When LuOCl (lutetium oxychloride) (Pmmn, No. 59) (temperature: 300) is calculated with Boltzmann equation in PET-MAD, on a structure that the potential relaxed and DFT didn't, the average fractional linewidth Γ/ω at T = 300 K from the phonon BTE with an ML potential is 15.9 %.